DFT results

formula & symmetry & theory & result \\
\hline
Cu$_{2}$Mo & P6/mmm & HSE06 & average DOS within approximately ±0.2 eV of the Fermi level 0.679 states/eV per atom; mean magnitude of the group velocity on the Fermi surface 3.864 10⁵ m/s; Hill-averaged shear modulus G$_{H}$ 84.38 GPa; VRH-averaged elastic modulus E 220.8 GPa; c$_{11}$ 313.4 GPa; c$_{12}$ 132.9 GPa \\
Sn$_{2}$MgF$_{6}$ & P2$_{1}$/c & r2SCAN & electron Fröhlich coupling constant 5.13; polaron binding energy E$_{pol}$ (electron) 214 meV; dimensionless Fröhlich hole–phonon coupling constant 8.84; average longitudinal optical (LO) phonon energy 38 meV \\